RbCr₂RhO₈ (#12); r2SCAN shifted to the HSE06 gap; refractive index at 589 nm at 5° to the c axis: 2.35; refractive index n_b at 589 nm: 2.68; refractive index (589 nm, nearly ⊥ bc plane): 2.93
CaIn2Se4 (Cmcm); r2SCAN+rVV10 shifted to the HSE06 gap; refractive index along the a axis at 589 nm: 3.05; refractive index n_b at 589 nm: 3.30; RI at 589 nm (along c): 3.55
RuGe4P4 (P1); r2SCAN shifted to the HSE06 gap; refractive index at 589 nm at 25° to the c axis: 4.19; n(589 nm) at 48° from the b axis: 4.37; n(589 nm) at 42° from the b axis: 4.50
Ca₂NiIrO₆ (#14); r2SCAN+U shifted to the HSE06 gap; n (λ = 589 nm, E at 23° to a): 3.21; refractive index at 589 nm at 60° to the c axis: 3.40; n(589 nm) at 18° from the b axis: 3.77